Calculated properties

According to r2SCAN+rVV10, amorphous (SnO2)0.8(GeO2)0.14(ZnO)0.06 (remark: a learned potential made the glass) has a k_min(300 K) in the Cahill-Pohl model of 0.95 W m-1 K-1, a high-T Cahill-Watson-Pohl minimum thermal conductivity of 1.1 W m-1 K-1, a longitudinal acoustic (LA) sound velocity v_LA of 5.17 km s⁻¹ and a transverse elastic wave velocity of 2.68 km s⁻¹.
According to r2SCAN+rVV10, amorphous (SiO2)0.667(K2O)0.193(P2O5)0.14 (remark: a learned potential made the glass) has a k_min(300 K) in the Cahill-Pohl model of 0.77 W m-1 K-1, a high-T Cahill-Watson-Pohl minimum thermal conductivity of 0.82 W m-1 K-1, a longitudinal acoustic (LA) sound velocity v_LA of 4.23 km s⁻¹ and a transverse elastic wave velocity of 2.48 km s⁻¹.
At the r2SCAN+rVV10 level, amorphous Ge13Sb57Se30 (at.%) (remark: a learned potential made the glass; its conductivities tend to be high) shows a k_min(300 K) in the Cahill-Pohl model of 0.31 W m-1 K-1, a high-T Cahill-Watson-Pohl minimum thermal conductivity of 0.31 W m-1 K-1, a longitudinal acoustic (LA) sound velocity v_LA of 2.59 km s⁻¹ and a transverse elastic wave velocity of 1.43 km s⁻¹.
According to r2SCAN+rVV10, amorphous Al0.54Y0.32Sr0.14O1.187N0.162 (remark: a learned potential made the glass) has a k_min(300 K) in the Cahill-Pohl model of 1.1 W m-1 K-1, a high-T Cahill-Watson-Pohl minimum thermal conductivity of 1.2 W m-1 K-1, a longitudinal acoustic (LA) sound velocity v_LA of 6.13 km s⁻¹ and a transverse elastic wave velocity of 3.24 km s⁻¹.
At the r2SCAN+rVV10 level, amorphous Hf0.7La0.23Si0.07O0.884N0.667 (remark: a learned potential made the glass) shows a k_min(300 K) in the Cahill-Pohl model of 0.84 W m-1 K-1, a high-T Cahill-Watson-Pohl minimum thermal conductivity of 0.92 W m-1 K-1, a longitudinal acoustic (LA) sound velocity v_LA of 4.69 km s⁻¹ and a transverse elastic wave velocity of 2.45 km s⁻¹.
At the r2SCAN+rVV10 level, amorphous As45Se35S20 (at.%) (remark: a learned potential made the glass; its conductivities tend to be high) shows a k_min(300 K) in the Cahill-Pohl model of 0.28 W m-1 K-1, a high-T Cahill-Watson-Pohl minimum thermal conductivity of 0.29 W m-1 K-1, a longitudinal acoustic (LA) sound velocity v_LA of 2.31 km s⁻¹ and a transverse elastic wave velocity of 1.24 km s⁻¹.
At the r2SCAN+rVV10 level, amorphous As20Te53S27 (remark: a learned potential made the glass; its conductivities tend to be high) shows a k_min(300 K) in the Cahill-Pohl model of 0.26 W m-1 K-1, a high-T Cahill-Watson-Pohl minimum thermal conductivity of 0.26 W m-1 K-1, a longitudinal acoustic (LA) sound velocity v_LA of 2.24 km s⁻¹ and a transverse elastic wave velocity of 1.23 km s⁻¹.
At the r2SCAN+rVV10 level, amorphous Ge12Sb19Se69 (at.%) (remark: a learned potential made the glass; its conductivities tend to be high) shows a k_min(300 K) in the Cahill-Pohl model of 0.27 W m-1 K-1, a high-T Cahill-Watson-Pohl minimum thermal conductivity of 0.27 W m-1 K-1, a longitudinal acoustic (LA) sound velocity v_LA of 2.25 km s⁻¹ and a transverse elastic wave velocity of 1.23 km s⁻¹.
According to r2SCAN+rVV10, amorphous C64Si22H14 at 2.324 g/cm³ (remark: a learned potential made the glass) has a k_min(300 K) in the Cahill-Pohl model of 1.6 W m-1 K-1, a high-T Cahill-Watson-Pohl minimum thermal conductivity of 2.5 W m-1 K-1, a longitudinal acoustic (LA) sound velocity v_LA of 9.78 km s⁻¹ and a transverse elastic wave velocity of 5.56 km s⁻¹.
At the r2SCAN+rVV10 level, amorphous Si0.62Ca0.38O1.219N0.268 (remark: a learned potential made the glass) shows a k_min(300 K) in the Cahill-Pohl model of 1.1 W m-1 K-1, a high-T Cahill-Watson-Pohl minimum thermal conductivity of 1.3 W m-1 K-1, a longitudinal acoustic (LA) sound velocity v_LA of 6.35 km s⁻¹ and a transverse elastic wave velocity of 3.58 km s⁻¹.
According to r2SCAN+rVV10, amorphous Ta70Zr30 oxide (remark: a learned potential made the glass) has a k_min(300 K) in the Cahill-Pohl model of 0.84 W m-1 K-1, a high-T Cahill-Watson-Pohl minimum thermal conductivity of 0.92 W m-1 K-1, a longitudinal acoustic (LA) sound velocity v_LA of 4.41 km s⁻¹ and a transverse elastic wave velocity of 2.43 km s⁻¹.
At the r2SCAN+rVV10 level, amorphous (In2O3)0.351(SiO2)0.378(WO3)0.27 (remark: a learned potential made the glass) shows a k_min(300 K) in the Cahill-Pohl model of 0.77 W m-1 K-1, a high-T Cahill-Watson-Pohl minimum thermal conductivity of 0.83 W m-1 K-1, a longitudinal acoustic (LA) sound velocity v_LA of 4.14 km s⁻¹ and a transverse elastic wave velocity of 2.21 km s⁻¹.
At the r2SCAN+rVV10 level, amorphous (SiO2)0.718(Al2O3)0.176(GeO2)0.106 (remark: a learned potential made the glass) shows a k_min(300 K) in the Cahill-Pohl model of 1.1 W m-1 K-1, a high-T Cahill-Watson-Pohl minimum thermal conductivity of 1.2 W m-1 K-1, a longitudinal acoustic (LA) sound velocity v_LA of 5.94 km s⁻¹ and a transverse elastic wave velocity of 3.48 km s⁻¹.
At the r2SCAN+rVV10 level, amorphous (HfO2)0.804(TiO2)0.138(Al2O3)0.058 (remark: a learned potential made the glass) shows a k_min(300 K) in the Cahill-Pohl model of 0.98 W m-1 K-1, a high-T Cahill-Watson-Pohl minimum thermal conductivity of 1.1 W m-1 K-1, a longitudinal acoustic (LA) sound velocity v_LA of 5.07 km s⁻¹ and a transverse elastic wave velocity of 2.63 km s⁻¹.
According to r2SCAN+rVV10, amorphous Ge15Te35Se50 (at.%) (remark: a learned potential made the glass; its conductivities tend to be high) has a k_min(300 K) in the Cahill-Pohl model of 0.23 W m-1 K-1, a high-T Cahill-Watson-Pohl minimum thermal conductivity of 0.23 W m-1 K-1, a longitudinal acoustic (LA) sound velocity v_LA of 2.06 km s⁻¹ and a transverse elastic wave velocity of 1.10 km s⁻¹.
At the r2SCAN+rVV10 level, amorphous Si72Li28 oxide (remark: a learned potential made the glass) shows a k_min(300 K) in the Cahill-Pohl model of 1.0 W m-1 K-1, a high-T Cahill-Watson-Pohl minimum thermal conductivity of 1.2 W m-1 K-1, a longitudinal acoustic (LA) sound velocity v_LA of 5.51 km s⁻¹ and a transverse elastic wave velocity of 3.36 km s⁻¹.
According to r2SCAN+rVV10, amorphous Ge42Si14Te27Se17 (remark: a learned potential made the glass; its conductivities tend to be high) has a k_min(300 K) in the Cahill-Pohl model of 0.37 W m-1 K-1, a high-T Cahill-Watson-Pohl minimum thermal conductivity of 0.37 W m-1 K-1, a longitudinal acoustic (LA) sound velocity v_LA of 2.97 km s⁻¹ and a transverse elastic wave velocity of 1.68 km s⁻¹.
According to r2SCAN+rVV10, amorphous Ge25Si8Te14Se53 (at.%) (remark: a learned potential made the glass; its conductivities tend to be high) has a k_min(300 K) in the Cahill-Pohl model of 0.27 W m-1 K-1, a high-T Cahill-Watson-Pohl minimum thermal conductivity of 0.28 W m-1 K-1, a longitudinal acoustic (LA) sound velocity v_LA of 2.32 km s⁻¹ and a transverse elastic wave velocity of 1.31 km s⁻¹.
At the r2SCAN+rVV10 level, amorphous Al51Si49 oxynitride with 37% N (remark: a learned potential made the glass) shows a k_min(300 K) in the Cahill-Pohl model of 1.4 W m-1 K-1, a high-T Cahill-Watson-Pohl minimum thermal conductivity of 1.9 W m-1 K-1, a longitudinal acoustic (LA) sound velocity v_LA of 8.32 km s⁻¹ and a transverse elastic wave velocity of 4.69 km s⁻¹.
At the r2SCAN+rVV10 level, amorphous Ta79Si12La9 oxide (remark: a learned potential made the glass) shows a k_min(300 K) in the Cahill-Pohl model of 0.74 W m-1 K-1, a high-T Cahill-Watson-Pohl minimum thermal conductivity of 0.79 W m-1 K-1, a longitudinal acoustic (LA) sound velocity v_LA of 3.92 km s⁻¹ and a transverse elastic wave velocity of 2.25 km s⁻¹.
According to r2SCAN+rVV10, amorphous (Al2O3)0.681(SiO2)0.319 (remark: a learned potential made the glass) has a k_min(300 K) in the Cahill-Pohl model of 1.4 W m-1 K-1, a high-T Cahill-Watson-Pohl minimum thermal conductivity of 1.8 W m-1 K-1, a longitudinal acoustic (LA) sound velocity v_LA of 7.59 km s⁻¹ and a transverse elastic wave velocity of 4.23 km s⁻¹.
According to r2SCAN+rVV10, amorphous In11Te89 (remark: a learned potential made the glass; its conductivities tend to be high) has a k_min(300 K) in the Cahill-Pohl model of 0.22 W m-1 K-1, a high-T Cahill-Watson-Pohl minimum thermal conductivity of 0.22 W m-1 K-1, a longitudinal acoustic (LA) sound velocity v_LA of 2.14 km s⁻¹ and a transverse elastic wave velocity of 1.15 km s⁻¹.
At the r2SCAN+rVV10 level, amorphous Si86Mg14 oxynitride with 20% N (remark: a learned potential made the glass) shows a k_min(300 K) in the Cahill-Pohl model of 1.2 W m-1 K-1, a high-T Cahill-Watson-Pohl minimum thermal conductivity of 1.5 W m-1 K-1, a longitudinal acoustic (LA) sound velocity v_LA of 7.10 km s⁻¹ and a transverse elastic wave velocity of 4.09 km s⁻¹.
At the r2SCAN+rVV10 level, amorphous (SiO2)0.675(B2O3)0.238(Al2O3)0.086 (remark: a learned potential made the glass; the cells have voids) shows a k_min(300 K) in the Cahill-Pohl model of 1.0 W m-1 K-1, a high-T Cahill-Watson-Pohl minimum thermal conductivity of 1.2 W m-1 K-1, a longitudinal acoustic (LA) sound velocity v_LA of 5.50 km s⁻¹ and a transverse elastic wave velocity of 3.26 km s⁻¹.
According to r2SCAN+rVV10, amorphous Te55.56Ge22.22Sb22.22 (remark: a learned potential made the glass; its conductivities tend to be high) has a k_min(300 K) in the Cahill-Pohl model of 0.25 W m-1 K-1, a high-T Cahill-Watson-Pohl minimum thermal conductivity of 0.26 W m-1 K-1, a longitudinal acoustic (LA) sound velocity v_LA of 2.29 km s⁻¹ and a transverse elastic wave velocity of 1.23 km s⁻¹.
At the r2SCAN+rVV10 level, amorphous Ge39Sb23S38 (at.%) (remark: a learned potential made the glass; its conductivities tend to be high) shows a k_min(300 K) in the Cahill-Pohl model of 0.42 W m-1 K-1, a high-T Cahill-Watson-Pohl minimum thermal conductivity of 0.43 W m-1 K-1, a longitudinal acoustic (LA) sound velocity v_LA of 3.19 km s⁻¹ and a transverse elastic wave velocity of 1.80 km s⁻¹.
According to r2SCAN+rVV10, amorphous 80TeO2·10Li2O·10Nb2O5 (remark: a learned potential made the glass) has a k_min(300 K) in the Cahill-Pohl model of 0.62 W m-1 K-1, a high-T Cahill-Watson-Pohl minimum thermal conductivity of 0.65 W m-1 K-1, a longitudinal acoustic (LA) sound velocity v_LA of 3.34 km s⁻¹ and a transverse elastic wave velocity of 1.94 km s⁻¹.
At the r2SCAN+rVV10 level, amorphous Ge17Se74Te9 (remark: a learned potential made the glass; its conductivities tend to be high) shows a k_min(300 K) in the Cahill-Pohl model of 0.23 W m-1 K-1, a high-T Cahill-Watson-Pohl minimum thermal conductivity of 0.24 W m-1 K-1, a longitudinal acoustic (LA) sound velocity v_LA of 2.03 km s⁻¹ and a transverse elastic wave velocity of 1.09 km s⁻¹.
At the r2SCAN+rVV10 level, amorphous Ge5Sb27Te56S12 (at.%) (remark: a learned potential made the glass; its conductivities tend to be high) shows a k_min(300 K) in the Cahill-Pohl model of 0.24 W m-1 K-1, a high-T Cahill-Watson-Pohl minimum thermal conductivity of 0.25 W m-1 K-1, a longitudinal acoustic (LA) sound velocity v_LA of 2.26 km s⁻¹ and a transverse elastic wave velocity of 1.18 km s⁻¹.
At the r2SCAN+rVV10 level, amorphous C63Si37 at 2.143 g/cm³ (remark: a learned potential made the glass) shows a k_min(300 K) in the Cahill-Pohl model of 1.4 W m-1 K-1, a high-T Cahill-Watson-Pohl minimum thermal conductivity of 1.9 W m-1 K-1, a longitudinal acoustic (LA) sound velocity v_LA of 9.14 km s⁻¹ and a transverse elastic wave velocity of 5.48 km s⁻¹.
At the r2SCAN+rVV10 level, amorphous Si0.63Al0.37O0.965N0.567 (remark: a learned potential made the glass) shows a k_min(300 K) in the Cahill-Pohl model of 1.4 W m-1 K-1, a high-T Cahill-Watson-Pohl minimum thermal conductivity of 1.9 W m-1 K-1, a longitudinal acoustic (LA) sound velocity v_LA of 8.08 km s⁻¹ and a transverse elastic wave velocity of 4.64 km s⁻¹.
At the r2SCAN+rVV10 level, amorphous Si0.73Al0.27O0.541N0.883 (remark: a learned potential made the glass) shows a k_min(300 K) in the Cahill-Pohl model of 1.5 W m-1 K-1, a high-T Cahill-Watson-Pohl minimum thermal conductivity of 2.0 W m-1 K-1, a longitudinal acoustic (LA) sound velocity v_LA of 8.59 km s⁻¹ and a transverse elastic wave velocity of 5.00 km s⁻¹.